{"compound": "Ca2PtSnO6", "space_group": "P21/c", "system": "Pt on Ca's site, in the growth that favours it most", "method": "r2SCAN with HSE06 band edges", "remark": "further charges may be stable", "charge-state +2 formation energy (EF at the VB maximum) [eV]": 0.14, "charge-state +1 formation energy (EF at the VB maximum) [eV]": 1.21, "charge-state 0 formation energy (EF at the VB maximum) [eV]": 2.69}
{"compound": "BeZnSn2As4", "space_group": "#82", "system": "Zn antisite on the Be site (ZnBe), in the growth that favours it most", "method": "r2SCAN with HSE06 band edges", "charge-state +1 formation energy (EF at the VB maximum) [eV]": 0.57, "charge-state 0 formation energy (EF at the VB maximum) [eV]": 0.08}
{"compound": "HfS3", "space_group": "#63", "system": "N at the S position (NS), site 8g at 0.2 0.91 0.25, in the growth that favours it most", "method": "r2SCAN+rVV10 with HSE06 band edges", "charge-state +1 formation energy (EF at the VB maximum) [eV]": 2.61, "charge-state 0 formation energy (EF at the VB maximum) [eV]": 2.64, "charge-state -1 formation energy (EF at the VB maximum) [eV]": 3.66}
{"compound": "Be2Ge2As3P", "space_group": "#5", "system": "vacant Be site (VBe), in the growth that favours it most", "method": "r2SCAN with HSE06 band edges", "charge-state +2 formation energy (EF at the VB maximum) [eV]": 1.93, "charge-state +1 formation energy (EF at the VB maximum) [eV]": 2.16, "charge-state -1 formation energy (EF at the VB maximum) [eV]": 2.63, "charge-state -2 formation energy (EF at the VB maximum) [eV]": 3.09}
{"compound": "Sr2MgMoO6", "space_group": "#87", "system": "vacant Mo site (VMo), in the growth that favours it most", "method": "r2SCAN with HSE06 band edges", "remark": "further charges may be stable", "charge-state -2 formation energy (EF at the VB maximum) [eV]": 11.40, "charge-state -3 formation energy (EF at the VB maximum) [eV]": 14.12, "charge-state -4 formation energy (EF at the VB maximum) [eV]": 16.93, "charge-state -5 formation energy (EF at the VB maximum) [eV]": 19.32, "charge-state -6 formation energy (EF at the VB maximum) [eV]": 21.87}
{"compound": "Li8TaNb7O24", "space_group": "R3", "system": "Li vacancy, site 3a at 0 0 0, in the growth that favours it most", "method": "r2SCAN with HSE06 band edges", "charge-state +2 formation energy (EF at the VB maximum) [eV]": 0.35, "charge-state -1 formation energy (EF at the VB maximum) [eV]": 3.21}
{"compound": "LiCuO", "space_group": "#139", "system": "Mg at the Cu position (MgCu), in the growth that favours it most", "method": "r2SCAN with HSE06 band edges", "charge-state +1 formation energy (EF at the VB maximum) [eV]": 1.67, "charge-state 0 formation energy (EF at the VB maximum) [eV]": 3.50, "charge-state -1 formation energy (EF at the VB maximum) [eV]": 6.00}
{"compound": "AgInGeTe4", "space_group": "#82", "system": "H interstitial (H_i), in the growth that favours it most", "method": "r2SCAN+rVV10 with HSE06 band edges", "charge-state +1 formation energy (EF at the VB maximum) [eV]": 0.99, "charge-state 0 formation energy (EF at the VB maximum) [eV]": 2.24, "charge-state -1 formation energy (EF at the VB maximum) [eV]": 2.66}